With r²SCAN, we obtain for fcc Ag (-0.75% biaxial strain in the (001) plane) a room-temperature resistivity of 1.8 micro-ohm cm. As measured, unstrained Ag (Fm-3m) has a resistivity of 1.59 μΩ cm (DC). Calculations on InTe [Fm-3m] with r²SCAN yield a room-temperature resistivity of 24.9 micro-ohm cm. With PBEsol, we obtain for B2 LuAu (remark: doubtful) a room-temperature resistivity of 18.6 micro-ohm cm. With r²SCAN, we obtain for ZrW2 [Fd-3m] a room-temperature resistivity of 11.5 micro-ohm cm.